First-principles data

HfNbC [Pmn2₁, No. 31]; r²SCAN; DOS at EF with SOC 0.36 per eV per atom; atomization energy per atom with SOC 7.30 eV atom⁻¹
CeAgCd₂ [Fm3̄m, No. 225]; r²SCAN; volume 23 Å3/atom
PtV₂S₄Se₂ [C2/m, No. 12]; HSE06+D3(BJ); volume 17 Å3/atom
YRhPdIn [F-43m]; LAK (remark: doubtful: it includes the strain energy of another functional's geometry); formation energy from the elements -0.7 eV atom⁻¹
KMnTc₂O₈ [P3̄m1, No. 164]; r²SCAN; interband ε2 at 0.5 eV 6.1; interband ε2 at 0.75 eV 0.03; interband ε2 at 1 eV 0.00; interband ε2 at 1.25 eV 0.00; interband ε2 at 1.5 eV 0.12; interband ε2 at 2 eV 2.6
C₉H₇NO₄Zn [C2/c, No. 15], carbon vacancy, 8f (0.22, 0.28, 0.77), at equilibrium with the competing phases the host would decompose into; r²SCAN+rVV10 with HSE06 band edges (remark: further charges may be stable); E_form (EF at midgap) 0.80 eV
amorphous SiO₂/predominantly crystalline HfO₂ with an oxide layer of 50% lanthanum and 50% lutetium; r²SCAN with HSE06's opening (remark: a learned potential made the glass); computed energy gap of the slab 4.994 eV
PdCuAu₂ [P4/mmm, No. 123]; r²SCAN; average interband contribution to Im(ε) in the 800–2500 nm range 16
LaYS₃ [Pnma, No. 62], T/K = 600; r²SCAN; median phonon group velocity (heat-carrying modes, minimum-κ direction) 2.1 km/s; median lifetime of phonons carrying heat along the worst-conducting direction 4.6 ps
Nb3Fe8Pt [R3m]; r²SCAN; volume 13 Å3/atom
TiCo₂Si₆ [P3̄m1, No. 164]; LAK; electronic DOS in a window of about ±0.2 eV centered on the Fermi energy 0.333 states/eV per atom
15R-ZnS [R3m], at 600 K; r²SCAN; third-order anharmonic force in classically sampled thermal configurations as a percent of the harmonic force 30; percentage share of four-phonon interactions in the scattering of heat-conducting phonons 34; coherences' conductivity κC as a percentage of total lattice thermal conductivity 3
Al₂CS [P4̄m2, No. 115]; r²SCAN; square root of the per-axis mean-square displacement (MSD) of Al at 298 K 0.071 Å; square root of the per-axis mean-square displacement (MSD) of C at 298 K 0.071 Å; square root of the per-axis mean-square displacement (MSD) of S at 298 K 0.070 Å
PrInO₃ [Pnma, No. 62], magnesium substituting for praseodymium, optimal growth conditions for forming the defect; r²SCAN with HSE06 band edges; E_form at the VBM (q = +1) 2.16 eV; E_form at the VBM (q = 0) 2.53 eV; E_form at the VBM (q = -1) 3.30 eV
ordered Cs₁.₅Rb₀.₅MoO₄ [P3̄m1, No. 164]; r²SCAN shifted to the HSE06 gap; lowest photon energy with direct absorption coefficient α_dir ≥ 1 μm⁻¹ 6.14 eV; computed energy difference ΔE (absorption onset minus band gap) 0.04 eV; lowest photon energy with direct absorption coefficient α_dir ≥ 10 μm⁻¹ 6.19 eV; linear absorption coefficient (direct transitions, 589 nm) 0.00 per μm; ideal solar cell efficiency η (thickness L = 0.5 μm, direct absorption) 0.0 %
InGaMgO₄ [Imma, No. 74]; LDA; volume 11 Å3/atom